First-principles data

Task: estimate the r2SCAN meta-GGA result for CuHg2GaS4 (I-4).
Answer: unit-cell volume (16 atoms) 351.7 Å³ and volume per atom 21.98 Å³